Calculated properties

CaCd3 intermetallic (Pm-3m) / LDA / unit-cell volume: 87.40 Å³ / number of formula units Z: 1 / volume per atom: 21.85 Å³
Cs2NaTaTe2Se2 (C2) / PBEsol / cell volume (16 atoms): 598.0 Å³ / volume per atom: 37.38 Å³
beryllium aluminum vanadium oxide (BeAl2VO6) (Pnma) / r²SCAN+U / unit cell volume (Z = 4): 345.6 Å³ / volume per atom: 8.640 Å³
gadolinium nickel copper germanide (Gd2NiCuGe2) (Pmc2_1) / r²SCAN / unit cell volume (Z = 2): 221.4 Å³
TiSiSb (P4/nmm) / r²SCAN / volume of the unit cell (6 atoms): 107.6 Å³ / volume per atom: 17.93 Å³
Y2FeCo3B4 (C222) / vdW-DF / cell volume (20 atoms): 248.1 Å³
Tl2ClBr (Imma) / PBEsol / unit cell volume: 1066 Å³ / number of formula units Z: 8
Ni9IrGe2 (Cmmm) / r²SCAN / unit cell volume: 270.5 Å³ / number of atoms in the cell: 24
Li3Ga(BO3)2 (P-1) / r²SCAN / conventional cell volume (Z = 2): 232.6 Å³
C14H18Cl2N2O2Pd (P2_1/c) / r²SCAN+rVV10 / cell volume V (78 atoms): 755.8 Å³
barium bismuth scandium oxide (BaBi2Sc2O7) (R32) / SevenNet-l3i5 (machine-learned potential) / unit cell volume (hexagonal axes): 756.9 Å³ / number of formula units Z: 3
La3Au2 intermetallic (P4/mbm) / HISS / volume of the conventional unit cell: 299.0 Å³ / number of formula units Z: 2
barium strontium hafnium oxide (Ba2SrHf3O9) (P4/mmm) / r²SCAN / unit cell volume (Z = 1): 213.5 Å³ / volume per atom: 14.23 Å³
barium iridium oxide (Ba2IrO4) (I4/mmm) / PET-OMat-S (machine-learned potential) / unit cell volume (14 atoms): 222.8 Å³
Sb3GaN4 (P3m1) / r²SCAN / unit cell volume: 151.9 Å³ / number of atoms in the cell: 8
indium gallium phosphide (InGa2P3) (P3m1) / PET-MAD-S 1.6 (machine-learned potential) / conventional cell volume (6 atoms): 132.2 Å³
Mg4Rh2AgAuSb4 (I-4) / r²SCAN+rVV10 / cell volume V (Z = 2): 504.2 Å³
lead strontium platinum oxide (PbSrPt2O6) (P-6m2) / MACE-MPA-0 (machine-learned potential) / volume of the unit cell (Z = 1): 147.8 Å³
rhenium nitride (Re3N) (P-6m2) / HSE06 / cell volume: 48.18 Å³ / number of atoms in the cell: 4 / volume per atom: 12.05 Å³
rubidium palladium phosphide (Rb2PdP2) (Cmcm) / r²SCAN+rVV10 / volume of the unit cell: 563.6 Å³ / number of formula units Z: 4 / volume per atom: 28.18 Å³
PdPtTe2 (P-3m1) / PBEsol / volume of the unit cell: 84.57 Å³ / number of formula units Z: 1
AuZn3 (Pm-3m) / PET-OMAD-S (machine-learned potential) / unit cell volume: 58.09 Å³ / number of atoms in the cell: 4
T1-pentamolybdenum trisilicide / r²SCAN / conventional cell volume: 455.0 Å³ / number of formula units Z: 4 / volume per atom: 14.22 Å³
KSe (dipotassium diselenide) (P6_3/m) / r²SCAN / cell volume: 405.5 Å³ / number of atoms in the cell: 12
Bi11AsF36 (C2) / r²SCAN0 / unit cell volume (96 atoms): 1238 Å³
Nb5Ge2Sb (I4/mcm) / r²SCAN / volume of the conventional unit cell: 563.8 Å³ / number of atoms in the cell: 32 / volume per atom: 17.62 Å³
La2Ru2Ir2As3P (C2) / rVV10+SOC / conventional cell volume: 395.3 Å³ / number of atoms in the cell: 20
francium lead chloride (FrPbCl3) (P4/mbm) / r²SCAN+rVV10 / unit cell volume (10 atoms): 353.3 Å³ / volume per atom: 35.33 Å³
magnesium mercury cadmium telluride (Mg3HgCd8Te12) (P1) / HSEsol / cell volume (Z = 1): 809.3 Å³
cadmium copper oxide (CdCu4O5) (I-4m2) / PBEsol / cell volume (Z = 2): 239.3 Å³
praseodymium tantalum nitride (PrTa2N4) (Cmcm) / r²SCAN / cell volume V: 345.0 Å³ / number of formula units Z: 4
BaSr2Zr2SnO9 (Cmmm) / MACE-MPA-0 (machine-learned potential) / unit-cell volume (Z = 2): 441.0 Å³